Formula & Space group & Method & MLIP-relaxed volume (no DFT relaxation) [Å³ per atom] & MLFF formation energy E$_{form}$ of the MLFF-optimised structure without DFT re-optimisation [eV atom⁻¹] & ΔE$_{MLIP}$ vs. competing phases (MLIP-relaxed, not DFT-relaxed) [meV/atom] \\
\hline
NiK$_3$GeO$_5$ & Cmc2$_1$ & a learned potential, on a structure that the potential relaxed and DFT didn't & 17.14 & -1.693 & 70 \\